Simulation summary

[r²SCAN] Ni₆Sb (space group R3̄m, no. 166): unscreened Drude plasma frequency ħω_p = 3.83 eV, minimum unscreened plasma energy over polarizations = 2.87 eV, lowest-energy plasmon = 15.03 eV, plasmonic quality factor −ε_1/ε_2 at 633 nm = 0.27, percentage of solar radiation absorbed by an opaque slab = 37 %, visible transmittance T_vis at a film thickness of 10 nm = 28 %
[r²SCAN] Sc₂HfGe₂ (space group P4/mbm, no. 127): unscreened Drude plasma frequency ħω_p = 2.85 eV, minimum unscreened plasma energy over polarizations = 2.46 eV, lowest-energy plasmon = 16.36 eV, percentage of solar radiation absorbed by an opaque slab = 50 %, visible transmittance T_vis at a film thickness of 10 nm = 30 %, spectral width of the hyperbolic regime = 0.00 eV
[r²SCAN] ScTa₄S₈ (space group P6₃/mmc, no. 194): unscreened Drude plasma frequency ħω_p = 2.14 eV, minimum unscreened plasma energy over polarizations = 1.21 eV, lowest-energy plasmon = 21.28 eV, percentage of solar radiation absorbed by an opaque slab = 68 %, visible transmittance T_vis at a film thickness of 10 nm = 46 %, spectral width of the hyperbolic regime = 0.21 eV
[r²SCAN] Ca₂Cu₃Zn (space group Fmmm, no. 69): unscreened Drude plasma frequency ħω_p = 5.89 eV, minimum unscreened plasma energy over polarizations = 5.18 eV, lowest-energy plasmon = 7.73 eV, plasmonic quality factor −ε_1/ε_2 at 633 nm = 1.4, percentage of solar radiation absorbed by an opaque slab = 28 %
[r²SCAN] Co₄RhPd (space group F4̄3m, no. 216): unscreened Drude plasma frequency ħω_p = 5.78 eV, lowest-energy plasmon = 8.79 eV, plasmonic quality factor −ε_1/ε_2 at 633 nm = 0.08, percentage of solar radiation absorbed by an opaque slab = 35 %, visible transmittance T_vis at a film thickness of 10 nm = 18 %, mean interband ε″ (800–2500 nm) = 32
[r²SCAN] TaAl7 (space group Fm-3m): unscreened Drude plasma frequency ħω_p = 5.27 eV, lowest-energy plasmon = 17.03 eV, plasmonic quality factor −ε_1/ε_2 at 633 nm = 0.95, percentage of solar radiation absorbed by an opaque slab = 23 %, visible transmittance T_vis at a film thickness of 10 nm = 20 %, mean interband ε″ (800–2500 nm) = 107
[r²SCAN] BaSr₂Cu₂ (space group P4/mbm, no. 127): unscreened Drude plasma frequency ħω_p = 2.14 eV, minimum unscreened plasma energy over polarizations = 1.93 eV, lowest-energy plasmon = 7.51 eV, plasmonic quality factor −ε_1/ε_2 at 633 nm = 0.48, percentage of solar radiation absorbed by an opaque slab = 40 %, visible transmittance T_vis at a film thickness of 10 nm = 40 %